DFT results

Q: What does r2SCAN give for CaVAsO6 (space group P-31c, trigonal)?
A: The closest As–O contact distance is 1.83 Å, the closest V–O contact distance is 1.87 Å and the closest Ca–O contact distance is 2.38 Å.